{"formula": "NdCd (110) on a MgSiAs2 (100) substrate", "xc": "r2SCAN+rVV10 with HSE06 band edges", "remark": "this method failed a lab check: a barrier's change between two metals on one substrate; 4f levels left out", "n-type barrier height [eV]": 0.58, "p-type barrier height [eV]": 1.17}
{"formula": "CuAl (11-2) on a SrBiO3 (10-1) substrate", "xc": "r2SCAN+rVV10 with HSE06 band edges", "remark": "this method failed a lab check: a barrier's change between two metals on one substrate", "n-type barrier height [eV]": 0.18, "p-type barrier height [eV]": 0.91}